First-principles data

Task: estimate the SCAN+rVV10 result for InAl4N5 in R-3m.
Answer: volume of the conventional unit cell (hexagonal axes) 270.8 Å³ and number of formula units Z 3

Task: estimate the r²SCAN result for VMgSrN3 in Cc, no. 9.
Answer: volume of the conventional unit cell (Z = 4) 343.7 Å³ and volume per atom 14.32 Å³

Task: estimate the r²SCAN result for Ga3Co2 in I4/mmm, no. 139.
Answer: volume of the conventional unit cell 275.2 Å³ and number of atoms in the cell 20

Task: estimate the r²SCAN result for AuRuO2 in R-3m.
Answer: volume of the conventional unit cell (hexagonal axes, 12 atoms) 149.0 Å³ and volume per atom 12.42 Å³

Task: estimate the r²SCAN result for TaNO in I4_1md, no. 109.
Answer: volume of the conventional unit cell (12 atoms) 156.9 Å³

Q: What does GGA-PBEsol give for Sn2Fe2Ho in I4/mmm, no. 139?
A: The volume of the conventional unit cell is 196.7 Å³ and the number of atoms in the cell is 10.

Q: What does GGA-PBEsol give for La5P4As in Immm?
A: The volume of the conventional unit cell (20 atoms) is 541.3 Å³.

Q: What does SevenNet-0 (machine-learned potential) give for GaIn3SbAs3 in Amm2, no. 38?
A: The volume of the conventional unit cell (16 atoms) is 475.7 Å³ and the volume per atom is 29.73 Å³.

Task: estimate the GGA-PBE result for B2 RuTa in Pm-3m, no. 221.
Answer: volume of the conventional unit cell 31.97 Å³ and number of atoms in the cell 2

Task: estimate the PET-OMat-S (machine-learned potential) result for Cd4Mg2Se5Te in P3m1, no. 156.
Answer: volume of the conventional unit cell 359.5 Å³ and number of atoms in the cell 12

Task: estimate the vdW-DF3-opt2 result for Zn3MgS4 in R3m, no. 160.
Answer: volume of the conventional unit cell (hexagonal axes) 487.1 Å³ and number of formula units Z 3

Task: estimate the r²SCAN result for YNi2Ga2 in I4/mmm.
Answer: volume of the conventional unit cell (Z = 2) 161.3 Å³

Task: estimate the GGA-PBEsol result for Cs3TaSeTe3 in R3m.
Answer: volume of the conventional unit cell (hexagonal axes, Z = 3) 1077 Å³ and volume per atom 44.87 Å³

Q: What does GGA-PBEsol give for FeB-type MnB in Pnma, no. 62?
A: The volume of the conventional unit cell (8 atoms) is 64.64 Å³ and the volume per atom is 8.080 Å³.

Task: estimate the GFN1-xTB (tight binding) result for hexagonal close-packed Rh.
Answer: volume of the conventional unit cell 28.80 Å³ and number of atoms in the cell 2

Task: estimate the r²SCAN result for NdNi2P2 in I4/mmm.
Answer: volume of the conventional unit cell (Z = 2) 146.4 Å³

Task: estimate the vdW-DF-cx result for Bi2Pb4Se in R-3m, no. 166.
Answer: volume of the conventional unit cell (hexagonal axes, 21 atoms) 677.0 Å³

Task: estimate the r²SCAN result for SrCuInS3 in Cmcm.
Answer: volume of the conventional unit cell 500.2 Å³ and number of formula units Z 4

Task: estimate the r²SCAN result for ZrNbCr2Ge2 in P4mm.
Answer: volume of the conventional unit cell (6 atoms) 93.40 Å³

Task: estimate the r²SCAN result for MoTi in Cmmm, no. 65.
Answer: volume of the conventional unit cell (Z = 2) 63.43 Å³

Q: What does r²SCAN give for Mg2Hf2Rh3 in R-3m?
A: The volume of the conventional unit cell (hexagonal axes, 21 atoms) is 380.1 Å³.

Q: What does r²SCAN give for CoTe5 in Cmmm, no. 65?
A: The volume of the conventional unit cell is 358.1 Å³ and the number of atoms in the cell is 12.

Q: What does r²SCAN give for Cu2EuNaF8 in I422, no. 97?
A: The volume of the conventional unit cell is 301.7 Å³ and the number of formula units Z is 2.

Task: estimate the SevenNet-0 (machine-learned potential) result for HgMg2Se2Te in Cmc2_1, no. 36.
Answer: volume of the conventional unit cell (Z = 4) 725.9 Å³ and volume per atom 30.25 Å³

Q: What does GGA-PBEsol give for Rb2SbF5 in Cmcm?
A: The volume of the conventional unit cell (32 atoms) is 604.3 Å³ and the volume per atom is 18.89 Å³.

Q: What does r²SCAN give for Al5CuNiLa in Imm2, no. 44?
A: The volume of the conventional unit cell is 275.8 Å³ and the number of atoms in the cell is 16.

Task: estimate the optB86b-vdW result for vacancy-ordered double perovskite Rb2TeBr6.
Answer: volume of the conventional unit cell 1234 Å³ and number of formula units Z 4

Q: What does GGA-PBEsol give for TiAg2BaSSe3 in Cm, no. 8?
A: The volume of the conventional unit cell (16 atoms) is 405.5 Å³.

Q: What does PBE+D4 give for CuSe in F-43m?
A: The volume of the conventional unit cell (8 atoms) is 162.5 Å³.

Task: estimate the BEEF-vdW result for HfZr2Ag in P4/mmm.
Answer: volume of the conventional unit cell (Z = 1) 87.10 Å³ and volume per atom 21.77 Å³

Task: estimate the DFT-LDA result for Sr2CdZnO2S2 in P3m1.
Answer: volume of the conventional unit cell 155.0 Å³ and number of formula units Z 1

Q: What does r²SCAN give for NbHfC2 in I4_1/amd, no. 141?
A: The volume of the conventional unit cell is 189.1 Å³, the number of atoms in the cell is 16 and the volume per atom is 11.82 Å³.